Calculated properties

Formula  Space group  Functional  RPA cohesive energy [eV/atom]
As2 Ca1 Ni4  P4₂/mnm  the RPA on formation and cohesion (on r2SCAN's orbitals)  3.96